Simulation summary

Crystal	Space group	Theory	Remark	Result
tetragonal Cr1 Ni1 Pd2	P4/mmm, #123	DFT-r2SCAN	-	volume of the unit cell (4 atoms) 54.68 Å³
rhombohedral C1 N1 Nb1 Ta1	R3m, #160	PET-OMat-S (machine-learned potential)	-	conventional cell volume (hexagonal axes, 12 atoms) 134.8 Å³
tetragonal Ni1 Pd1 Sn4	P4/mmm, #123	TM	-	cell volume (Z = 1) 125.3 Å³
tetragonal Co1 Fe2 Ni2	I4mm, #107	EAM (force field)	-	volume of the conventional unit cell 112.3 Å³; number of atoms in the cell 10
hexagonal Mn3 Ni3 P2 Sb1	P-6, #174	DFT-PBE	-	unit cell volume (Z = 1) 114.7 Å³
MgBeSe2	I-42d	DFT-HSE06	-	cell volume V 341.1 Å³; number of atoms in the cell 16
orthorhombic Cd4 S4 Se3 Sn4 Te1	Fmm2, #42	DFT-PBEsol	-	volume of the conventional unit cell 1517 Å³; number of atoms in the cell 64; volume per atom 23.70 Å³
monoclinic K1 O6 Rb3 Rh2	C2/m, #12	DFT-r2SCAN	-	unit cell volume 525.8 Å³; number of formula units Z 2; volume per atom 21.91 Å³
tetragonal Ca1 Sn3	P4mm, #99	DFT-r2SCAN	-	cell volume 107.8 Å³; number of formula units Z 1
orthorhombic As2 Cr1	Pnnm, #58	OFR2	not the ground state; doubtful	unit cell volume 102.0 Å³; number of atoms in the cell 6
Pd2Au5In	Pbam	DFT-r2SCAN	-	unit cell volume 273.9 Å³; number of formula units Z 2
Li2O	Fm-3m	DFT-r2SCAN	-	unit cell volume 96.36 Å³; number of atoms in the cell 12; volume per atom 8.030 Å³
Cu2Sc2Se2TeS	P1	DFT-PBEsol	-	unit cell volume (8 atoms) 162.1 Å³
hexagonal C1 Fe3 Ni1 Y1	P6/mmm, #191	DFT-PBE	-	unit cell volume (Z = 2) 148.6 Å³
ω-Mo	-	DFT-PBEsol	-	cell volume V 46.85 Å³; number of atoms in the cell 3; volume per atom 15.62 Å³
rock salt HfC	-	PW91	-	conventional cell volume (Z = 4) 100.7 Å³; volume per atom 12.59 Å³
Cu7Tl	Fm-3m	GFN1-xTB (tight binding)	-	unit cell volume 501.8 Å³; number of formula units Z 4
rhombohedral Ga3 Se2	R-3m, #166	SevenNet-0 (machine-learned potential)	doubtful: it relaxed to a cell whose proportions differ from the given one's by over 8%	conventional cell volume (hexagonal axes, Z = 3) 343.3 Å³
SrIn2Sn	P4/mmm	DFT-r2SCAN	-	cell volume V 113.0 Å³; number of atoms in the cell 4; volume per atom 28.25 Å³
monoclinic Pb3 S2 Se1	P21/m, #11	PET-MAD-S 1.6 (machine-learned potential)	-	unit cell volume 332.0 Å³; number of formula units Z 2
monoclinic B1 In3 N3 P1	Cm, #8	mBEEF	-	unit cell volume (16 atoms) 245.7 Å³
hexagonal Bi1 Pt2 Sb1	P-6m2, #187	DFT-r2SCAN	-	volume of the unit cell (Z = 1) 87.96 Å³
tetragonal Cr1 O4 Y1	I41/amd, #141	HSEsol	-	cell volume V 306.5 Å³; number of formula units Z 4
tetragonal Co2 Fe1 Ga1	P4/mmm, #123	DFT (LDA)	-	conventional cell volume 43.34 Å³; number of atoms in the cell 4